Calculated properties

Crystal	Space group	Case	Theory	Work function [eV]
rhombohedral Ca<sub>2</sub>Pd<sub>3</sub>Ge	R-3m	(10-11) slab, half a plane of Pd termination above Ca	DFT (r2SCAN)	2.80